When electrons in ZrSnTe4 (Cmc21) is calculated with HSE06 with spin–orbit coupling, the maximum PF/τ at 300 K is 7.6 ×10¹⁰ W/(m K² s), the maximum PF/τ at 600 K is 18 ×10¹⁰ W/(m K² s) and the maximum PF/τ at 900 K is 25 ×10¹⁰ W/(m K² s). We ran r2SCAN meta-GGA on CrMn2Se3S (Cm) and found that its mean net atomic charge of Mn from Bader analysis is 1.21 e, its mean net atomic charge of Cr from Bader analysis is 1.28 e, its mean net atomic charge of Se from Bader analysis is -0.90 e and its mean net atomic charge of S from Bader analysis is -1.01 e. When NpFe4P12 (Im-3) is calculated with r2SCAN shifted to the HSE06 gap, the RI (long-wavelength limit) is 4.39, the high-frequency dielectric constant ε_∞ is 19.3, the index of refraction n for 589 nm light is 4.81, the direct absorption edge (α = 1 μm⁻¹) is 0.81 eV, the theoretical absorption onset relative to the band gap is 0.18 eV and the direct absorption edge (α = 10 μm⁻¹) is 1.45 eV. When Ge9Si (I-4) is calculated with AM05, the atomic volume is 22.9 Å³ per atom. We ran r2SCAN meta-GGA on Ir3RhY2P4 (P-4m2) and found that its electron occupation of the 4d subshell per yttrium atom is 2.2, its DOS-weighted average of E − E_F over occupied Y 4d states is -3.21 eV, its electron occupation of the 4d subshell per rhodium atom is 8.2, its DOS-weighted average of E − E_F over occupied Rh 4d states is -3.37 eV, its electron occupation of the 5d subshell per iridium atom is 7.8 and its DOS-weighted average of E − E_F over occupied Ir 5d states is -4.00 eV. When holes in Hf2Y2O5Se2 (I4/mmm) is calculated with r2SCAN with spin–orbit coupling, the Seebeck coefficient (1e+18 cm⁻³ doping, 600 K) is 536 μV K⁻¹, the Seebeck coefficient (1e+19 cm⁻³ doping, 600 K) is 338 μV K⁻¹, the Seebeck coefficient (1e+20 cm⁻³ doping, 600 K) is 147 μV K⁻¹ and the Seebeck coefficient (1e+21 cm⁻³ doping, 600 K) is 54 μV K⁻¹. We ran r2SCAN+U on WTiCrO6 (P4_2nm) and found that its average on-site IFC (Cr) is 351 N/m, its average on-site IFC (Ti) is 281 N/m, its average on-site IFC (W) is 497 N/m and its average on-site IFC (O) is 233 N/m. When PdHfSi (Pnma) is calculated with r2SCAN meta-GGA, the opaque-surface solar absorptance α_sol is 46 %, the visible transmittance T_vis at a film thickness of 10 nm is 21 %, the hyperbolic window width is 0.00 eV and the interband ε_2 averaged over 800–2500 nm is 28. We ran revTPSS on IrCoSi (P6_3/mmc) (remark: doubtful: it includes the strain energy of another functional's geometry) and found that its ΔE_f is -0.46 eV/atom. We ran PBEsol+D3(BJ) on Cs2InBr5 (P4/mmm) and found that its ΔE_f is -1.62 eV/atom. When GaCu2PdSc4 (R-3m) is calculated with r2SCAN meta-GGA, the rigidity modulus is 43.3 GPa, the elastic modulus (E) is 113 GPa, the Poisson coefficient is 0.31, the theoretical density is 5.68 g/cm3, the inverse volume compressibility is 99.2 GPa and the universal anisotropy index A^U is 0.63. We ran r2SCAN meta-GGA on SnCdPAs (I2_12_12_1) (+1% equibiaxial strain in (100)) and found that its lowest ω_opt(Γ) (< 0 if imaginary) is 52.37 cm-1. When Rb3YbV2O8 (P-3m1) is calculated with r2SCAN meta-GGA, the electric field gradient V_zz at V is -1.65 ×10²¹ V/m², the electric field gradient asymmetry η at the vanadium nucleus is 0.00, the V quadrupolar coupling magnitude is 2.07 MHz and the highest nuclear quadrupole resonance frequency of vanadium is 0.444 MHz. We ran r2SCAN meta-GGA on wolframite-type magnesium tungsten oxide and found that its one-dimensional r.m.s. amplitude of vibration of magnesium atoms at 298 K is 0.078 angstrom, its one-dimensional r.m.s. amplitude of vibration of tungsten atoms at 298 K is 0.061 angstrom and its one-dimensional r.m.s. amplitude of vibration of oxygen atoms at 298 K is 0.077 angstrom. We ran r2SCAN+rVV10 with HSE06 band edges on MgF2 (100) (P4_2/mnm) grown on MgTa2O6 (100) (P4_2/mnm) and found that its VBO (MgF2 − MgTa2O6) is -2.46 eV and its CBO (MgF2 − MgTa2O6) is 2.73 eV. We ran r2SCAN+rVV10 on CeTl2S3 (C2/m) and found that its m*_h (7° off [10−1]) is 0.44 m_0, its m_h* (∥ b) is 1.1 m_0 and its m*_h (5° off [101]) is 1.3 m_0.